Calculated properties

Task: estimate the r²SCAN result for Zn$_{8}$Ag$_{4}$Mg (Pmm2, #25).
Answer: reflectance at 450 nm 68 %, reflectance at 550 nm 62 %, reflectance at 633 nm 72 % and reflectance at 650 nm 74 %

Task: estimate the r²SCAN result for HfYbP$_{2}$ (R$\bar{3}$m, #166).
Answer: reflectance at 450 nm 41 %, reflectance at 550 nm 37 %, reflectance at 633 nm 38 % and reflectance at 650 nm 38 %

Task: estimate the r²SCAN result for AlAu$_{2}$Mg (P4/mmm, #123).
Answer: reflectance at 450 nm 82 %, reflectance at 550 nm 85 %, reflectance at 633 nm 84 % and reflectance at 650 nm 83 %

Task: estimate the r²SCAN result for SrCaCu4 (Immm).
Answer: reflectance at 450 nm 50 %, reflectance at 550 nm 55 %, reflectance at 633 nm 55 % and reflectance at 650 nm 57 %

Q: What does r²SCAN give for Mg3AlSn2 (Cmmm)?
A: The reflectance at 450 nm is 75 %, the reflectance at 550 nm is 78 %, the reflectance at 633 nm is 74 % and the reflectance at 650 nm is 72 %.

Q: What does r²SCAN give for InPdRhTi (F$\bar{4}$3m, #216)?
A: The reflectance at 450 nm is 51 %, the reflectance at 550 nm is 43 %, the reflectance at 633 nm is 44 % and the reflectance at 650 nm is 45 %.

Task: estimate the r²SCAN result for Ru$_{6}$NiNb$_{5}$ (Immm, #71).
Answer: reflectance at 450 nm 62 %, reflectance at 550 nm 60 %, reflectance at 633 nm 60 % and reflectance at 650 nm 61 %

Q: What does r²SCAN give for PdPtTc6 (P-6m2)?
A: The reflectance at 450 nm is 69 %, the reflectance at 550 nm is 65 %, the reflectance at 633 nm is 64 % and the reflectance at 650 nm is 64 %.